Nb6SnSb in No. 200 by PBEsol (remark: doubtful: the cell and its end members may not have kept one structure) → excess enthalpy over a mechanical mixture of Pm-3n Nb3Sn and Pm-3n Nb3Sb -2.847 meV/atom